[r2SCAN] Zr-Au-In-Sn compound ZrAuInSn (Pmmm): density of electronic states g(E) within roughly 0.4 eV on either side of the Fermi level = 0.392 states/eV per atom
[r2SCAN+rVV10] BaCuLaSSe2 (Cmcm): zz component of the Ba electric-field-gradient tensor in its principal axis system = 2.52 ×10²¹ V/m², EFG asymmetry parameter η at the Ba site = 0.53, Ba quadrupolar coupling constant C_Q (absolute value) = 14.4 MHz, highest-frequency Ba NQR line = 7.51 MHz, zz component of the La electric-field-gradient tensor in its principal axis system = -3.97 ×10²¹ V/m², EFG asymmetry parameter η at the La site = 0.65
[r2SCAN+rVV10] As2S3 bilayer (remark: this method failed a lab check: work of separation): separation energy per unit area = 0.264 J/m2
[r2SCAN+rVV10] Rb2LiRhCl6 (rubidium lithium rhodium chloride) (P-3m1): zz component of the Rb electric-field-gradient tensor in its principal axis system = 2.27 ×10²¹ V/m², EFG asymmetry parameter η at the Rb site = 0.00, Rb quadrupolar coupling constant C_Q (absolute value) = 7.32 MHz, highest-frequency Rb NQR line = 3.66 MHz, zz component of the Li electric-field-gradient tensor in its principal axis system = 0.039 ×10²¹ V/m², EFG asymmetry parameter η at the Li site = 0.00
[r2SCAN] ZnInAlO4 (zinc indium aluminum oxide) (Cmcm), In 3d, reference: indium, in space group 139: E_B measured from E_VBM = 443.10 eV, core-level ΔE_b = -0.80 eV, initial-state contribution to the core-level shift = -2.69 eV, screening correction to the initial-state core-level shift = 1.89 eV
[r2SCAN] Fe-Rh-Ir compound FeRhIr4 (Pmmm): mean net atomic charge of Fe from Bader analysis = 0.75 e, mean net atomic charge of Rh from Bader analysis = 0.08 e, mean net atomic charge of Ir from Bader analysis = -0.21 e
[r2SCAN] Y3AgO6 (yttrium silver oxide) (P-1), temperature: 300 K: lattice thermal conductivity = 9.8 W m⁻¹ K⁻¹, lattice thermal conductivity without isotope scattering = 9.8 W m⁻¹ K⁻¹, phonon thermal conductivity for a grain size of 100 nm = 5.3 W m⁻¹ K⁻¹, phonon thermal diffusivity D_ph = 4.0 mm²/s, volumetric heat capacity at constant volume = 2.46 MJ/(m³ K), heat-capacity-weighted anharmonic linewidth-to-frequency ratio in percent = 2.2
[r2SCAN+rVV10 with HSE06 band edges] As3Ga5Se3 (Pmm2), Si atom occupying a Ga lattice site, Wyckoff site 2g, x = 0, y = 0.34, z = 0.01, growth conditions minimizing the defect's E_form: defect formation energy E^f for a mid-gap Fermi level = 0.58 eV